First-principles data

rock-salt TiN [Fm-3m] | DFT-PBEsol | D(E) averaged from about 0.4 eV below to about 0.4 eV above E_F 0.398 states/eV per atom | G_Hill 198.6 GPa | E_Hill 488.2 GPa | elastic modulus C11 634.8 GPa | elastic modulus C12 133.2 GPa | elastic modulus C44 169.8 GPa; vs lab value: shear modulus = 173 GPa (Brillouin scattering), Young's modulus = 345 GPa, C11 = 625 GPa (cubic), C12 = 165 GPa (cubic), C44 = 163 GPa (cubic)